First-principles data

Compound; Symmetry; Case; Method; Remark; Result
Sc2NdNa3Te6; C2/m; missing Na atom, Wyckoff position 2a (0, 0, 0); hybrid DFT (HSE06); 4f levels left out; "(0/-) level relative to the valence band maximum 0.02 eV; (0/-) level's depth below the conduction band minimum 1.49 eV"
lead bromocarbonate; P4/mbm; -; DFT (r2SCAN); without LO-TO splitting; highest optical phonon frequency at Γ 1500 1/cm
LiPt2Ge; Cmcm; -; DFT (r2SCAN); -; average energy of a set of vacancies 0.91 eV
Au7La3Ge4; C2/m; -; DFT (r2SCAN); -; "elastic tensor component C11 148 GPa; elastic tensor component C12 74.2 GPa; elastic tensor component C13 73.9 GPa; elastic tensor component C22 164 GPa; elastic tensor component C23 78.7 GPa; elastic tensor component C33 159 GPa"
Ru2ZnMo3V6; Immm; -; MACE-MPA-0 (machine-learned potential); -; bulk modulus K 244 GPa
In4PdNi2; R-3m; -; SevenNet-0 (machine-learned potential); -; "G_VRH 22.77 GPa; Hill-averaged Young's modulus 63.14 GPa; C11 115.4 GPa; C12 79.64 GPa; C13 80.77 GPa; C33 120.4 GPa"
Ga2Fe2La; I4/mmm; -; WC; -; total magnetic moment per atom 0.71 μ_B/atom
ordered Hf0.5Zr0.5O2; P2_1; -; DFT (r2SCAN); -; "energy of the self-trapped electron level below the conduction band edge 1.13 eV; energy gain on self-trapping of an excess electron 0.38 eV; small electron polaron binding energy on a metal or metalloid site 0.38 eV"
AlSiO3; P-31m; at 300 kelvin; DFT (r2SCAN); -; "κ_lat (a axis) 69 W/m·K; b-direction phonon thermal conductivity kph 69 W/m·K; c-axis lattice thermal conductivity 46 W/m·K"
Na6(PO4)2·H2O; C2/c; -; DFT (r2SCAN); -; "Vzz(H) 2.99 ×10²¹ V/m²; EFG asymmetry parameter η at the H site 0.11; unsigned quadrupole coupling constant (QCC) of H 0.206 MHz; highest-frequency H NQR line 0.160 MHz; Vzz(P) -0.63 ×10²¹ V/m²; EFG asymmetry parameter η at the P site 0.57"
Tc(10-11) [P6_3/mmc]/AlN(11-20) [P6_3mc] junction; -; -; r2SCAN+rVV10; -; "d_min (film–substrate) 2.03 Å; interface dipole 0.744 eV"
TbPtIn; P-62m; -; DFT (r2SCAN); -; "5d-projected electron count per Tb site in the occupied bands 2.1; Tb 5d-band center vs. EF (occupied states) -2.60 eV; 5d-projected electron count per Pt site in the occupied bands 9.0; Pt 5d-band center vs. EF (occupied states) -3.39 eV; 5s-projected electron count per In site in the occupied bands 1.1; In 5s-band center vs. EF (occupied states) -5.95 eV"